First-principles data

Crystal & Symmetry & Method & Result \\
\hline
intermetallic La$_8$In$_2$Bi & C2/m, No. 12 & r²SCAN & resistivity times mean free path along worst axis 33.0 ×10⁻¹⁶ Ω m² \\
intermetallic Ti$_3$Ag & P4/nmm, No. 129 & r²SCAN & resistivity times mean free path along worst axis 20.3 ×10⁻¹⁶ Ω m² \\
intermetallic La$_3$Pt$_8$Sn & R3m, No. 160 & r²SCAN & resistivity times mean free path along worst axis 28.4 ×10⁻¹⁶ Ω m² \\
Ba4Ir2CuZn & P-6m2 & r²SCAN+rVV10 & resistivity times mean free path along worst axis 38.8 ×10⁻¹⁶ Ω m² \\
intermetallic MgHf$_5$Zn$_6$ & Immm, No. 71 & r²SCAN & resistivity times mean free path along worst axis 36.0 ×10⁻¹⁶ Ω m² \\
intermetallic CaNi$_2$Zn$_{10}$ & Fmmm, No. 69 & r²SCAN & resistivity times mean free path along worst axis 14.3 ×10⁻¹⁶ Ω m² \\
intermetallic YPdIn$_5$ & P4/mmm, No. 123 & r²SCAN & resistivity times mean free path along worst axis 23.6 ×10⁻¹⁶ Ω m² \\
scandium gallium silicide (Sc$_2$GaSi) & Amm2, No. 38 & r²SCAN & resistivity times mean free path along worst axis 41.4 ×10⁻¹⁶ Ω m² \\
intermetallic La$_3$Mg$_2$Al & P4/mmm, No. 123 & r²SCAN & resistivity times mean free path along worst axis 37.6 ×10⁻¹⁶ Ω m² \\
intermetallic Ni$_5$Pt$_2$ & C2/c, No. 15 & r²SCAN & resistivity times mean free path along worst axis 11.5 ×10⁻¹⁶ Ω m²; spin polarisation of current 46 % \\
intermetallic Sc$_2$RhGa$_8$ & P4/mmm, No. 123 & r²SCAN & resistivity times mean free path along worst axis 20.8 ×10⁻¹⁶ Ω m² \\
LaGa4 & Imma & r²SCAN & resistivity times mean free path along worst axis 18.5 ×10⁻¹⁶ Ω m² \\
intermetallic VNi$_9$Ga$_2$ & P4/mmm, No. 123 & r²SCAN & resistivity times mean free path along worst axis 29.2 ×10⁻¹⁶ Ω m²; spin polarisation of current 4 % \\
intermetallic MgPt$_9$Zn$_2$ & P4/mmm, No. 123 & r²SCAN & resistivity times mean free path along worst axis 8.61 ×10⁻¹⁶ Ω m² \\
rhodium sulfide (Rh$_3$S$_8$) & P2$_1$/c, No. 14 & r²SCAN & resistivity times mean free path along worst axis 57.0 ×10⁻¹⁶ Ω m² \\
CaY2Cu2AgIn3 & Amm2 & r²SCAN & resistivity times mean free path along worst axis 27.3 ×10⁻¹⁶ Ω m² \\